DFT results

With r2SCAN with HSE06 band edges, we obtain for a Sn substitutional on Bi (Sn_Bi) in Ga5Bi3O12 [Ia-3d, cubic] (in the growth limit that most favours this defect) an energy of formation for net charge +1 with the electron chemical potential at the VBM of -0.37 eV, an energy of formation for net charge 0 with the electron chemical potential at the VBM of 2.25 eV and an energy of formation for net charge -1 with the electron chemical potential at the VBM of 4.41 eV.
Calculations on Co2UN2 [I41/amd] with r²SCAN (remark: the magnetic order is undecided) yield a largest site-resolved magnetic moment of 1.68 μ_B, a μ_0M of 0.38 T, a magnitude of the spin polarisation of the Fermi-level density of states of 95 % and an energy change from FM to the most stable non-FM ordering of -2 meV per magnetic atom.
Calculations on SnPd4La2Ge3 [P-4m2, tetragonal] with r²SCAN yield a plasma energy ħω_p of 4.66 eV, a root-mean-square Fermi velocity of 5.28 ×10⁵ m/s, a ρ_0 × λ of 12.9 ×10⁻¹⁶ Ω m², a minimum plasma frequency of 3.33 eV, a largest principal value of ω_p of 5.20 eV and a product of bulk resistivity and mean free path (ρ_0λ) along the optimal axis of 10.5 ×10⁻¹⁶ Ω m².
Calculations on Ti3Sb2 [Pnma] with r²SCAN yield a mean atomic volume of 20 Å³/atom.